Calculated properties

| Compound | Space group | Functional | Result |
|---|---|---|---|
| MoSi2-type Pd<sub>2</sub>Hf | - | PBEsol | conventional cell volume 98.48 Å³; number of atoms in the cell 6; volume per atom 16.41 Å³ |
| NbHf<sub>2</sub>LaO<sub>8</sub> | No. 82 | PBEsol | conventional cell volume 292.0 Å³; number of atoms in the cell 24; volume per atom 12.16 Å³ |
| Al<sub>16</sub>CoFe<sub>3</sub>Nb<sub>3</sub>Sc | No. 99 | r2SCAN | conventional cell volume (24 atoms) 355.9 Å³ |
| A15 IrCr<sub>3</sub> | - | OFR2 | conventional cell volume 100.2 Å³; number of formula units Z 2 |
| H<sub>8</sub>Ni<sub>3</sub>P<sub>2</sub>O<sub>12</sub> | No. 14 | PBEsol | conventional cell volume 404.9 Å³; number of atoms in the cell 50; volume per atom 8.097 Å³ |
| Sn2Ge5Si5 | Pm | PBE | conventional cell volume (12 atoms) 293.4 Å³; volume per atom 24.45 Å³ |
| AgAuTi<sub>2</sub> | No. 51 | r2SCAN | conventional cell volume 134.6 Å³; number of atoms in the cell 8 |
| C<sub>8</sub>H<sub>7</sub>SbO<sub>2</sub> | No. 4 | rVV10 | conventional cell volume 418.9 Å³; number of atoms in the cell 36; volume per atom 11.64 Å³ |
| CdCs<sub>2</sub>Te<sub>2</sub>O<sub>6</sub> | No. 166 | PBEsol | conventional cell volume (hexagonal axes, Z = 3) 656.8 Å³ |
| Cu<sub>2</sub>Ba<sub>2</sub>O<sub>3</sub> | No. 12 | r2SCAN | conventional cell volume (14 atoms) 295.5 Å³ |
| MgZnO2 | I41/amd | HSE06 | conventional cell volume 152.3 Å³; number of atoms in the cell 16 |
| CsCl-type RhAl | - | SevenNet-l3i5 (machine-learned potential) | conventional cell volume 27.16 Å³; number of atoms in the cell 2 |
| alpha-Ge | - | PW91 | conventional cell volume 191.4 Å³; number of atoms in the cell 8 |
| Ru<sub>2</sub>YHoB<sub>4</sub> | No. 31 | r2SCAN | conventional cell volume 197.6 Å³; number of formula units Z 2 |
| CdGaCsCl<sub>6</sub> | No. 149 | PBEsol | conventional cell volume 281.1 Å³; number of atoms in the cell 9 |
| SnCdAg<sub>2</sub>Se<sub>3</sub>Te | No. 38 | r2SCAN | conventional cell volume 947.5 Å³; number of atoms in the cell 32; volume per atom 29.61 Å³ |
| BiSO<sub>3</sub>F | No. 11 | HSE06 | conventional cell volume 211.9 Å³; number of formula units Z 2 |
| rocksalt HgTe | No. 225 | LDA | conventional cell volume (8 atoms) 211.7 Å³; volume per atom 26.46 Å³ |
| NaAgCl4 | P21/c | r2SCAN+rVV10 | conventional cell volume 289.2 Å³; number of atoms in the cell 12; volume per atom 24.10 Å³ |
| AuBa<sub>6</sub>As | No. 163 | r2SCAN | conventional cell volume (16 atoms) 871.5 Å³; volume per atom 54.47 Å³ |
| InTeBr | C2/m | rev-vdW-DF2 | conventional cell volume 389.0 Å³; number of formula units Z 4 |
| SnGe2STe2 | Cm | PBEsol | conventional cell volume (Z = 2) 305.4 Å³ |
| CdSiBi<sub>2</sub> | No. 122 | LDA | conventional cell volume (16 atoms) 511.2 Å³; volume per atom 31.95 Å³ |
| NiPtCo | No. 129 | PBEsol | conventional cell volume (6 atoms) 72.57 Å³ |